DFT results

Calculations on Ba5Se4S [Immm] (at 600 K) with r2SCAN+rVV10 yield a phonon frequency below which 50% of the heat is carried for a grain size of 100 nm of 55 1/cm and a phonon frequency below which 90% of the heat is carried for a grain size of 100 nm of 94 1/cm.

Calculations on the Ti2CCl2/monolayer SnO contact with r2SCAN+rVV10 yield an unrelaxed work of separation W_sep of 0.182 J m-2, an interfacial spacing of 3.773 Å, a work function Φ of the contact of 4.788 eV and a vacuum level with the sheet relative to that without it of 0.032 eV.

Calculations on Sr2Ca(BO3)2 [C2/m] with r²SCAN yield an average Bader volume per Sr atom of 16.5 Å³, an average Bader volume per Ca atom of 11.1 Å³, an average Bader volume per B atom of 1.6 Å³ and an average Bader volume per O atom of 15.1 Å³.

Calculations on a free-standing 2D crystal of W2MoS6 [Cm] (1 monolayer) with LDA yield a CBM depth below vacuum of 4.3 eV.

With r²SCAN, we obtain for V3WRu2 [Cmmm] a Fermi-level density of states of 0.84 per eV per atom.

Calculations on RaV2(P2O7)2 [P-1] with r2SCAN+U yield a ΔEf of -2.7 eV atom⁻¹.

With r²SCAN, we obtain for MgInAlS4 [I-4] a root mean square atomic displacement (Mg, ∥ c, 298 K) of 0.130 Å, a root-mean-square displacement of magnesium perpendicular to the c axis at 298 K of 0.111 Å, a root mean square atomic displacement (In, ∥ c, 298 K) of 0.116 Å, a root-mean-square displacement of indium perpendicular to the c axis at 298 K of 0.105 Å, a root mean square atomic displacement (Al, ∥ c, 298 K) of 0.098 Å and a root-mean-square displacement of aluminum perpendicular to the c axis at 298 K of 0.110 Å.

With r2SCAN+rVV10, we obtain for C9H15BN8 [P-1] a shear elastic modulus of 4.8 GPa, an elastic modulus (E) of 12.9 GPa, a Poisson's ratio of 0.33, a ρ of 1.34 g/cc, an inverse volume compressibility of 12.7 GPa and a universal anisotropy of 4.3.